Simulation summary

With DFT (r2SCAN), we obtain for Ti3O5 (C2/m) (wavelength: 555, thickness: 200) a plasma energy (minimum over polarisation directions) of 0.70 eV, an intermediate-to-maximum principal plasma frequency ratio of 0.70, a reflectivity R(λ = 555 nm) of 7 %, a plasmonic quality factor −ε1/ε2 at 555 nm of 0.00, a lightness in CIE L*a*b* colour space of 33 and an a* value of 4. Calculations on Mg8Ti2CO9 (R-3m) with DFT (r2SCAN) yield a plasma energy (minimum over polarisation directions) of 0.00 eV, an intermediate-to-maximum principal plasma frequency ratio of 1, a total solar absorptance of a smooth, flat surface of 70 %, a T_vis (daylight, 200 nm thick film) of 6 %, a plasmonic quality factor −ε1/ε2 at 555 nm of 0.00 and a reflectivity R(λ = 555 nm) of 10 %. Calculations on Na4Bi3 (Immm) with DFT (r2SCAN) yield a plasma energy (minimum over polarisation directions) of 2.78 eV, an intermediate-to-maximum principal plasma frequency ratio of 0.39, a total solar absorptance of a smooth, flat surface of 40 %, a plasmonic quality factor −ε1/ε2 at 633 nm of 0.10 and a reflectivity R(λ = 633 nm) of 57 %. Calculations on RbB4N4 (P-3m1) with r²SCAN+rVV10 yield a plasma energy (minimum over polarisation directions) of 0.63 eV, an intermediate-to-maximum principal plasma frequency ratio of 1, a total solar absorptance of a smooth, flat surface of 57 %, a T_vis (daylight, 10 nm thick film) of 97 %, a plasmonic quality factor −ε1/ε2 at 1550 nm of 0.01 and a reflectivity R(λ = 1550 nm) of 76 %.